Computed values

At the r²SCAN level, tetragonal SrAgGe₃ (I4mm) shows an energy above hull of 85 meV/atom, a cohesive energy of 3.54 eV/atom, a states at Fermi level of 0.27 per eV per atom, an unenhanced Sommerfeld coefficient of 3.15 mJ/(mol K²) and a density of 6.25 g/cm³.
At the r²SCAN level, orthorhombic CoIr₅Ga₆ (Cmmm) shows an energy above hull of 25 meV/atom, a cohesive energy of 5.19 eV/atom, a states at Fermi level of 0.24 per eV per atom, an unenhanced Sommerfeld coefficient of 6.8 mJ/(mol K²), a density of 14.65 g/cm³ and a formation energy with spin-orbit coupling of -0.382 eV/atom.
According to r²SCAN, La4Cu (I4/m) has an energy above hull of 5 meV/atom, a cohesive energy of 3.99 eV/atom, a states at Fermi level of 1.00 per eV per atom, an unenhanced Sommerfeld coefficient of 11.80 mJ/(mol K²) and a density of 6.29 g/cm³.
At the r²SCAN+rVV10 level, BiPa3S8 (R-3m) shows an energy above hull of 129 meV/atom, a cohesive energy of 5.44 eV/atom, a states at Fermi level of 0.48 per eV per atom, an unenhanced Sommerfeld coefficient of 13.7 mJ/(mol K²), a density of 5.23 g/cm³ and a formation energy with spin-orbit coupling of -1.437 eV/atom.
At the r²SCAN level, orthorhombic ThNpS₃ (Pnma) shows an energy above hull of 0.0 meV/atom, a cohesive energy of 6.06 eV/atom, a states at Fermi level of 0.08 per eV per atom, an unenhanced Sommerfeld coefficient of 0.95 mJ/(mol K²), a density of 8.00 g/cm³ and a formation energy with spin-orbit coupling of -2.182 eV/atom.
According to r²SCAN, tetragonal PdPtAgZn (P4mm) has an energy above hull of 12 meV/atom, a cohesive energy of 3.89 eV/atom, a states at Fermi level of 0.28 per eV per atom, an unenhanced Sommerfeld coefficient of 2.60 mJ/(mol K²), a density of 13.09 g/cm³ and a formation energy with spin-orbit coupling of -0.341 eV/atom.
At the r²SCAN level, tetragonal Sr₂Pd₃InSn₄ (P4̄m2) shows an energy above hull of 26 meV/atom, a cohesive energy of 3.80 eV/atom, a states at Fermi level of 0.41 per eV per atom, an unenhanced Sommerfeld coefficient of 9.6 mJ/(mol K²), a density of 7.43 g/cm³ and a formation energy with spin-orbit coupling of -0.666 eV/atom.
According to r²SCAN, triclinic Mn₂RuIr₆ (P1̄) has an energy above hull of 84 meV/atom, a cohesive energy of 6.31 eV/atom, a states at Fermi level of 0.93 per eV per atom, an unenhanced Sommerfeld coefficient of 19.62 mJ/(mol K²), a density of 18.1 g/cm³ and a formation energy with spin-orbit coupling of -0.156 eV/atom.
At the r²SCAN level, U2Fe3Si5 (Ibam) shows an energy above hull of 8 meV/atom, a cohesive energy of 5.25 eV/atom, a states at Fermi level of 0.58 per eV per atom, an unenhanced Sommerfeld coefficient of 13.7 mJ/(mol K²), a density of 8.67 g/cm³ and a formation energy with spin-orbit coupling of -0.438 eV/atom.
According to r²SCAN, orthorhombic Zr₆CoPt₂ (Amm2) has an energy above hull of 65 meV/atom, a cohesive energy of 6.14 eV/atom, a states at Fermi level of 0.87 per eV per atom, an unenhanced Sommerfeld coefficient of 18.45 mJ/(mol K²), a density of 9.34 g/cm³ and a formation energy with spin-orbit coupling of -0.562 eV/atom.
According to r²SCAN, orthorhombic ZrNb₂C₃ (Immm) has an energy above hull of 16 meV/atom, a cohesive energy of 7.67 eV/atom, a states at Fermi level of 0.31 per eV per atom, an unenhanced Sommerfeld coefficient of 4.32 mJ/(mol K²) and a density of 7.35 g/cm³.
According to r²SCAN, orthorhombic SrAg₂InGe (Imm2) has an energy above hull of 21 meV/atom, a cohesive energy of 3.12 eV/atom, a states at Fermi level of 0.38 per eV per atom, an unenhanced Sommerfeld coefficient of 4.55 mJ/(mol K²) and a density of 6.97 g/cm³.
At the r²SCAN level, Sc2NiPtGa4 (Amm2) shows an energy above hull of 11 meV/atom, a cohesive energy of 4.53 eV/atom, a states at Fermi level of 0.36 per eV per atom, an unenhanced Sommerfeld coefficient of 6.72 mJ/(mol K²), a density of 8.01 g/cm³ and a formation energy with spin-orbit coupling of -0.806 eV/atom.
According to r²SCAN, rhombohedral ZnAl (R3̄m) has an energy above hull of 30 meV/atom, a cohesive energy of 2.50 eV/atom, a states at Fermi level of 0.29 per eV per atom, an unenhanced Sommerfeld coefficient of 1.34 mJ/(mol K²) and a density of 5.02 g/cm³.
According to r²SCAN, cubic Cr₂Ru (Fd3̄m) has an energy above hull of 218 meV/atom, a cohesive energy of 4.21 eV/atom, a states at Fermi level of 0.77 per eV per atom, an unenhanced Sommerfeld coefficient of 5.40 mJ/(mol K²) and a density of 9.40 g/cm³.
According to r²SCAN, orthorhombic Y₆GaSi₂ (Immm) has an energy above hull of 31 meV/atom, a cohesive energy of 4.71 eV/atom, a states at Fermi level of 0.64 per eV per atom, an unenhanced Sommerfeld coefficient of 13.59 mJ/(mol K²) and a density of 4.72 g/cm³.
At the r²SCAN level, orthorhombic Zr₂V₃Ge₄ (Pnma) shows an energy above hull of 0.0 meV/atom, a cohesive energy of 5.22 eV/atom, a states at Fermi level of 0.40 per eV per atom, an unenhanced Sommerfeld coefficient of 8.55 mJ/(mol K²) and a density of 7.25 g/cm³.
According to r²SCAN+rVV10, monoclinic La₃RuI₃ (P2₁/m) has an energy above hull of 0.0 meV/atom, a cohesive energy of 4.66 eV/atom, a states at Fermi level of 0.15 per eV per atom, an unenhanced Sommerfeld coefficient of 2.45 mJ/(mol K²), a density of 5.86 g/cm³ and a formation energy with spin-orbit coupling of -1.261 eV/atom.
At the r²SCAN level, tetragonal Ba₂Au₃Sn₄Ge (P4̄m2) shows an energy above hull of 13 meV/atom, a cohesive energy of 3.71 eV/atom, a states at Fermi level of 0.44 per eV per atom, an unenhanced Sommerfeld coefficient of 10.5 mJ/(mol K²), a density of 8.85 g/cm³ and a formation energy with spin-orbit coupling of -0.588 eV/atom.
At the r²SCAN level, FeTe2 (C2/m) shows an energy above hull of 55 meV/atom, a cohesive energy of 3.10 eV/atom, a states at Fermi level of 0.49 per eV per atom, an unenhanced Sommerfeld coefficient of 3.45 mJ/(mol K²), a density of 6.79 g/cm³ and a formation energy with spin-orbit coupling of -0.031 eV/atom. Experiment gives FeTe2 (Pnnm) a cohesive energy of 3.02 eV per atom (atomization enthalpy at 298 K, from formation enthalpy). Experiment gives FeTe2 (frohbergite, Pnnm) a density of 8.094 g/cm³ (X-ray). Experiment gives FeTe2 (ε, Pnnm) a formation enthalpy of -17.3 kcal/mol, or -0.25 eV/atom (298 K).
At the r²SCAN level, cubic ScHfCu₄ (F4̄3m) shows an energy above hull of 87 meV/atom, a cohesive energy of 4.46 eV/atom, a states at Fermi level of 0.71 per eV per atom, an unenhanced Sommerfeld coefficient of 10.02 mJ/(mol K²), a density of 9.02 g/cm³ and a formation energy with spin-orbit coupling of -0.131 eV/atom.
According to r²SCAN, Mn2Ni3Zn (P4/mmm) has an energy above hull of 10 meV/atom, a cohesive energy of 3.92 eV/atom, a states at Fermi level of 0.34 per eV per atom, an unenhanced Sommerfeld coefficient of 4.86 mJ/(mol K²) and a density of 8.02 g/cm³.
At the r²SCAN level, Ca2Zn3Al5 (P-4m2) shows an energy above hull of 46 meV/atom, a cohesive energy of 2.93 eV/atom, a states at Fermi level of 0.27 per eV per atom, an unenhanced Sommerfeld coefficient of 6.5 mJ/(mol K²) and a density of 3.48 g/cm³.
According to r²SCAN, orthorhombic TbPdGa (Pnma) has an energy above hull of 0.0 meV/atom, a states at Fermi level of 0.55 per eV per atom, an unenhanced Sommerfeld coefficient of 3.87 mJ/(mol K²) and a density of 9.47 g/cm³.